formula & space group & functional & cell volume (Z = 3) [Å³] & volume per atom [Å³] \\
\hline
hexagonal HgO & P3121 & r2SCAN+D4 & 98.40 & 16.40 \\